Computed values

r²SCAN predicts that CoRu2Ir9 [No. 123] has a modulus of elasticity in shear of 227 GPa, a Young's modulus (Y) of 561 GPa, a Poisson ratio of 0.23, a density ρ of 19.9 g/cm3, a bulk modulus B of 350 GPa and a universal elastic anisotropy (AU) of 0.22.
r²SCAN predicts that Ru2GaGe [No. 123] has a modulus of elasticity in shear of 88.2 GPa, a Young's modulus (Y) of 235 GPa, a Poisson ratio of 0.33, a density ρ of 10.6 g/cm3, a bulk modulus B of 230 GPa and a universal elastic anisotropy (AU) of 0.35.
r²SCAN gives Ti6NiRh [No. 139] a modulus of elasticity in shear of 63.3 GPa, a Young's modulus (Y) of 166 GPa, a Poisson ratio of 0.31, a density ρ of 6.02 g/cm3, a bulk modulus B of 143 GPa and a universal elastic anisotropy (AU) of 0.43.
r²SCAN predicts that Ti6RhBi2 [P-62m] has a modulus of elasticity in shear of 46.1 GPa, a Young's modulus (Y) of 121 GPa, a Poisson ratio of 0.31, a density ρ of 7.90 g/cm3, a bulk modulus B of 105 GPa and a universal elastic anisotropy (AU) of 0.46.
r2SCAN+rVV10 gives C4H14ClErO9 [No. 15] a modulus of elasticity in shear of 15.3 GPa, a Young's modulus (Y) of 39.9 GPa, a Poisson ratio of 0.30, a density ρ of 2.54 g/cm3, a bulk modulus B of 30.4 GPa and a universal elastic anisotropy (AU) of 2.4.
r2SCAN+rVV10 predicts that ordered W0.25Mo0.75TeS [No. 187] has a modulus of elasticity in shear of 33.4 GPa, a Young's modulus (Y) of 81.9 GPa, a Poisson ratio of 0.23, a density ρ of 7.14 g/cm3, a bulk modulus B of 38.7 GPa and a universal elastic anisotropy (AU) of 3.1.
r²SCAN predicts that RhPtGe [No. 216] has a modulus of elasticity in shear of 68 GPa and a Young's modulus (Y) of 185 GPa.
r²SCAN predicts that Hf6NiTe2 [No. 189] has a modulus of elasticity in shear of 70.0 GPa, a Young's modulus (Y) of 178 GPa, a Poisson ratio of 0.27, a density ρ of 12.5 g/cm3, a bulk modulus B of 132 GPa and a universal elastic anisotropy (AU) of 0.05.
r²SCAN gives BaMgAu2Si2 [No. 164] a modulus of elasticity in shear of 39.0 GPa, a Young's modulus (Y) of 100 GPa, a Poisson ratio of 0.29, a density ρ of 7.83 g/cm3, a bulk modulus B of 75.2 GPa and a universal elastic anisotropy (AU) of 0.55.
r2SCAN+U predicts that SrV8O18 [No. 13] has a modulus of elasticity in shear of 37 GPa and a Young's modulus (Y) of 91 GPa.
r²SCAN predicts that SrCuRuO6 [No. 5] has a modulus of elasticity in shear of 30.9 GPa, a Young's modulus (Y) of 82.7 GPa, a Poisson ratio of 0.34, a density ρ of 4.81 g/cm3, a bulk modulus B of 81.8 GPa and a universal elastic anisotropy (AU) of 1.1.
r²SCAN gives SrPt2Si [P6222] a modulus of elasticity in shear of 39.1 GPa, a Young's modulus (Y) of 106 GPa, a Poisson ratio of 0.35, a density ρ of 10.4 g/cm3, a bulk modulus B of 120 GPa and a universal elastic anisotropy (AU) of 0.37.
r²SCAN predicts that Zr4Cu3P8 [No. 115] has a modulus of elasticity in shear of 74.3 GPa, a Young's modulus (Y) of 189 GPa, a Poisson ratio of 0.27, a density ρ of 5.66 g/cm3, a bulk modulus B of 136 GPa and a universal elastic anisotropy (AU) of 0.10.
r²SCAN predicts that NiTi2Te4 [No. 12] has a modulus of elasticity in shear of 34.9 GPa, a Young's modulus (Y) of 84.0 GPa, a Poisson ratio of 0.20, a density ρ of 6.76 g/cm3, a bulk modulus B of 47.0 GPa and a universal elastic anisotropy (AU) of 0.51.
r2SCAN+rVV10 gives KNa2VO4 [I-42m] a modulus of elasticity in shear of 20 GPa and a Young's modulus (Y) of 54 GPa.
r²SCAN gives La2Mg4PdAu [No. 38] a modulus of elasticity in shear of 26.4 GPa, a Young's modulus (Y) of 68.3 GPa, a Poisson ratio of 0.30, a density ρ of 5.80 g/cm3, a bulk modulus B of 55.5 GPa and a universal elastic anisotropy (AU) of 0.99.
r²SCAN gives Nb5AlAs2 [No. 140] a modulus of elasticity in shear of 103 GPa, a Young's modulus (Y) of 261 GPa, a Poisson ratio of 0.27, a density ρ of 7.99 g/cm3, a bulk modulus B of 185 GPa and a universal elastic anisotropy (AU) of 0.08.
r²SCAN gives Y3PtAl3 [No. 12] a modulus of elasticity in shear of 36.3 GPa, a Young's modulus (Y) of 94.1 GPa, a Poisson ratio of 0.30, a density ρ of 5.56 g/cm3, a bulk modulus B of 77.2 GPa and a universal elastic anisotropy (AU) of 0.69.
r²SCAN gives HgAl2SiSb4 [No. 82] a modulus of elasticity in shear of 29 GPa and a Young's modulus (Y) of 75 GPa.
r2SCAN+rVV10 predicts that C24H24N2O8 [No. 2] has a modulus of elasticity in shear of 4.6 GPa, a Young's modulus (Y) of 12.1 GPa, a Poisson ratio of 0.32, a density ρ of 1.51 g/cm3, a bulk modulus B of 9.6 GPa and a universal elastic anisotropy (AU) of 4.2.
r²SCAN predicts that Li3Cu7P4 [C2/m] has a modulus of elasticity in shear of 40 GPa and a Young's modulus (Y) of 105 GPa.
r²SCAN predicts that CrRu5 [No. 38] has a modulus of elasticity in shear of 174 GPa, a Young's modulus (Y) of 434 GPa, a Poisson ratio of 0.25, a density ρ of 11.5 g/cm3, a bulk modulus B of 286 GPa and a universal elastic anisotropy (AU) of 0.04.
r²SCAN gives Sc2AlN [P63/mmc] a modulus of elasticity in shear of 83.2 GPa, a Young's modulus (Y) of 201 GPa, a Poisson ratio of 0.20, a density ρ of 3.37 g/cm3, a bulk modulus B of 113 GPa and a universal elastic anisotropy (AU) of 0.01.
r²SCAN gives MgMnIn4S8 [R3m] a modulus of elasticity in shear of 26.8 GPa, a Young's modulus (Y) of 71.6 GPa, a Poisson ratio of 0.34, a density ρ of 4.22 g/cm3, a bulk modulus B of 73.0 GPa and a universal elastic anisotropy (AU) of 1.4.
r2SCAN+rVV10 predicts that BaLa5S6 [C2/m] has a modulus of elasticity in shear of 41.3 GPa, a Young's modulus (Y) of 106 GPa, a Poisson ratio of 0.28, a density ρ of 5.42 g/cm3, a bulk modulus B of 79.6 GPa and a universal elastic anisotropy (AU) of 2.1.
r²SCAN gives Ti5Sn3O [P63/mcm] a modulus of elasticity in shear of 69 GPa and a Young's modulus (Y) of 177 GPa.
r2SCAN+rVV10 gives LaPdIn5 [No. 123] a modulus of elasticity in shear of 34 GPa and a Young's modulus (Y) of 88 GPa.
r²SCAN gives MnPd4Ag3 [No. 139] a modulus of elasticity in shear of 40.4 GPa, a Young's modulus (Y) of 110 GPa, a Poisson ratio of 0.37, a density ρ of 10.6 g/cm3, a bulk modulus B of 137 GPa and a universal elastic anisotropy (AU) of 3.3.
r2SCAN+U gives CrVO4 [No. 30] a modulus of elasticity in shear of 96 GPa and a Young's modulus (Y) of 247 GPa.
r2SCAN+rVV10 predicts that BiSc4Te3 [No. 187] has a modulus of elasticity in shear of 40 GPa and a Young's modulus (Y) of 99 GPa.
r²SCAN predicts that Tm2Ni12P7 [No. 174] has a modulus of elasticity in shear of 78.2 GPa, a Young's modulus (Y) of 206 GPa, a Poisson ratio of 0.32, a density ρ of 8.27 g/cm3, a bulk modulus B of 190 GPa and a universal elastic anisotropy (AU) of 0.02.
r²SCAN predicts that LaPd2As2 [No. 129] has a modulus of elasticity in shear of 38.7 GPa, a Young's modulus (Y) of 105 GPa, a Poisson ratio of 0.35, a density ρ of 8.45 g/cm3, a bulk modulus B of 117 GPa and a universal elastic anisotropy (AU) of 0.16.